Computed values

crystal & space group & theory & average volume per atom [Å³/atom] \\
\hline
triclinic C9H12N6OS & P-1 & r2SCAN+rVV10 & 9.4 \\